At the r²SCAN+rVV10 level, LiAgPdI6 (R-3) shows a total magnetic moment of 0.00 μB per formula unit.